Calculated properties

formula & space group & system & method & remark & result \\
\hline
R32 Ni3S2(01-12) on Fm-3m CdO(100) & - & - & r2SCAN+rVV10 with HSE06 band edges & this method failed a lab check: a barrier's change between two metals on one substrate & electron barrier -0.990 eV; hole barrier 1.87 eV \\
F-43m ThNiSn(100) on P4mm BaTiO3(100) & - & - & r2SCAN+rVV10 with HSE06 band edges & - & valence offset (film less substrate) 3.22 eV; conduction offset (film less substrate) 0.173 eV \\
CsLu(SeO$_{4}$)$_{2}$ & P-3 & - & r2SCAN & - & bulk modulus 16 GPa \\
potassium lithium rhodium chloride K$_{2}$LiRhCl$_{6}$ & P-3m1 & - & r2SCAN+rVV10 & - & calculated least direct gap 2.00 eV \\
L10 NiPt(101) slab & - & - & r2SCAN & on (101), O next to Ni and Pt, H to Pt & energy of H2O's fragments side by side in r2SCAN -0.41 eV \\
C$_{8}$H$_{6}$BrN$_{3}$O$_{2}$ & P-1 & - & r2SCAN+rVV10 shifted to the HSE06 gap & - & refractive index at 589 nm (at 46° from b) 1.52; refractive index at 589 nm (at 44° from b) 1.91; refractive index at 589 nm (at 25° from c) 2.15 \\
C$_{14}$H$_{15}$NO & Pc & - & r2SCAN+rVV10 & - & electrons per atom (filled shells, N 2p) 4.1; band centre from the valence band top (filled shells, N 2p) -5.68 eV \\
lithium lead lutetium selenide LiPbLuSe$_{3}$ & C2/m & - & r2SCAN & - & mean Bader charge (Li) 0.89 e; mean Bader charge (Pb) 1.04 e; mean Bader charge (Lu) 1.92 e; mean Bader charge (Se) -1.29 e \\
InScGe2O7 & C2/m & C2 order with 67% unlike pairs & MACE-MPA-0 (machine-learned potential) & - & shear modulus (Hill average) 50.42 GPa; Young's modulus (Hill average) 133.8 GPa; highest zone-centre vibration of the computed cell 913.8 cm⁻¹; energy relative to the C2 order with 100% unlike pairs -3.474 meV/atom; Poisson's ratio (Hill average) 0.327; longitudinal speed of sound in a polycrystal 6.403 km/s \\
MgCoGa & Pmmm & - & r2SCAN & - & reflectance (450 nm) 44 %; reflectance (550 nm) 53 %; reflectance (633 nm) 57 %; reflectance (650 nm) 57 % \\
sodium plutonium zirconium sulfide Na$_{3}$Pu$_{2}$ZrS$_{6}$ & C2/m & - & r2SCAN & - & formation energy -1.86 eV/atom \\
C$_{12}$H$_{12}$MnN$_{10}$O$_{2}$ & P2$_{1}$/c & - & r2SCAN+rVV10 & - & electron mass (at 4° from a) 1.9 m_e; electron mass (along b) 3.3 m_e; electron mass (at 4° from the normal to the ab plane) 6.1 m_e \\
Lu$_{6}$Ge$_{4}$O$_{17}$ & P2/c & - & r2SCAN & - & electron Frohlich coupling 1.94; electron polaron binding 122 meV; electron polaron mass 0.61 m_e; hole Frohlich coupling 6.66; mean longitudinal polar phonon 61 meV \\
cesium lanthanum actinium telluride Cs$_{3}$LaAc$_{2}$Te$_{6}$ & C2/m & - & r2SCAN+rVV10 & - & energy above hull 1 meV/atom; cohesive energy 4.21 eV/atom; density 5.44 g/cm³; formation energy with spin-orbit coupling -1.766 eV/atom \\
I41/a BaMoO4(001) on Fm-3m KI(100) & - & - & r2SCAN+rVV10 with HSE06 band edges & - & valence offset (film less substrate) -1.81 eV; conduction offset (film less substrate) -0.99 eV \\
I-42d CdSnAs2(110) on F-43m InP(110) & - & - & r2SCAN+rVV10 & - & work of separation 1.48 J/m²; shortest distance across 2.51 Å; interface dipole -0.05 eV \\